Crystal & Symmetry & Functional & Remark & Result & measured \\
\hline
c-BAs & - & r2SCAN & - & heat capacity at constant volume (50 K) 3.2 J/(mol K); heat capacity at constant volume (100 K) 12.6 J/(mol K); heat capacity at constant volume (200 K) 25.4 J/(mol K); heat capacity at constant volume (298 K) 34.0 J/(mol K); heat capacity at constant volume (600 K) 44.6 J/(mol K); heat capacity at constant volume (1000 K) 47.8 J/(mol K) & heat capacity 34.99 J/(mol K) (298 K) \\
Cr₂CoGe & #216 & PBEsol+DMFT & - & Sommerfeld coefficient γ 32.432 mJ/(mol K²) & - \\
CoSn & #194 & PBEsol+DMFT & - & Sommerfeld coefficient γ 5.444 mJ/(mol K²) & - \\
amorphous Ni₈₀Ta₉Al₅P₆ & - & r2SCAN & a learned potential made the glass; some cells are partly ordered & vibrational entropy at 300 K 3.63 k_B per atom; ZPVE 37.2 meV per atom & - \\